Calculated properties

| compound | symmetry | method | computed bandgap [eV] |
|---|---|---|---|
| In5P4Sb | Imm2 | rev-vdW-DF2 | 0.0 |